At the MACE-MPA-0 (machine-learned potential) level, TlGaSeTe [Fmmm] shows a unit cell volume (Z = 8) of 982.4 Å³ and a volume per atom of 30.70 Å³.
At the r2SCAN+rVV10 level, rhombohedral Sn4Te3S [R3m, rhombohedral] shows a conventional cell volume (hexagonal axes) of 753.1 Å³ and a number of formula units Z of 3.
According to DFT (PBEsol), cubic Y2RuCo [Fm-3m, cubic] has a unit cell volume of 294.2 Å³ and a number of atoms in the cell of 16.
According to HSE06 hybrid DFT, orthorhombic calcium titanate [Amm2, orthorhombic] has a volume of the conventional unit cell (20 atoms) of 225.4 Å³.
According to r2SCAN+D4, AgTe2Se [I4/mmm] has a unit cell volume of 203.9 Å³ and a number of atoms in the cell of 8.
At the r2SCAN meta-GGA level, Cs2K2ZnP2 [R-3m] shows a unit cell volume (hexagonal axes) of 813.0 Å³ and a number of formula units Z of 3.
At the DFT (PBEsol) level, CsCl-type ScRu shows a cell volume (2 atoms) of 31.83 Å³ and a volume per atom of 15.91 Å³.
At the r2SCAN+rVV10 level, rhombohedral RbZr8Cl8 [R-3m, rhombohedral] shows a volume of the conventional unit cell (hexagonal axes) of 1335 Å³ and a number of atoms in the cell of 51.
According to GAM, monoclinic Cu2AlGaTe4 [Pc, monoclinic] has a conventional cell volume of 479.0 Å³ and a number of atoms in the cell of 16.
At the r2SCAN meta-GGA level, hexagonal ZrMnSi [P-62m, hexagonal] shows a conventional cell volume (9 atoms) of 146.7 Å³.
According to DFT (PBEsol), tetragonal Hf2ZrSiSe8 [P-42m, tetragonal] has a unit cell volume of 265.0 Å³, a number of formula units Z of 1 and a volume per atom of 22.08 Å³.
According to r2SCAN+rVV10, beta-potassium ditelluride has a unit cell volume of 324.8 Å³, a number of atoms in the cell of 8 and a volume per atom of 40.60 Å³.